{"compound": "CdHgV2O6", "space_group": "P1", "method": "HSE06+D3(BJ)", "volume of the unit cell [Å³]": 147.7, "number of formula units Z": 1}
{"compound": "tetragonal V2Ca3O8", "space_group": "I4122", "method": "r2SCAN meta-GGA", "cell volume [Å³]": 2123, "number of formula units Z": 12}
{"compound": "hexagonal Mg3Ga2NiLu3", "space_group": "P-62m", "method": "PET-OMat-S (machine-learned potential)", "unit cell volume (9 atoms) [Å³]": 187.2}
{"compound": "orthorhombic Bi3Sc4Te", "space_group": "Cmmm", "method": "r²SCAN+rVV10", "volume of the unit cell (Z = 2) [Å³]": 421.8}
{"compound": "C15 Ni2Hf", "space_group": "Fd-3m", "method": "DFT (PBEsol)", "volume of the unit cell (Z = 8) [Å³]": 318.1, "volume per atom [Å³]": 13.25}
{"compound": "hexagonal VTa2N3", "space_group": "P-6", "method": "DFT (PBEsol)", "unit-cell volume (6 atoms) [Å³]": 63.12}
{"compound": "tetragonal Sr4O3", "space_group": "P4/nmm", "method": "r2SCAN meta-GGA", "unit cell volume [Å³]": 1590, "number of atoms in the cell": 70}
{"compound": "monoclinic Cu3Ni6Ru4Co2", "space_group": "C2/m", "method": "PET-OMat-S (machine-learned potential)", "unit cell volume [Å³]": 355.1, "number of formula units Z": 2, "volume per atom [Å³]": 11.84}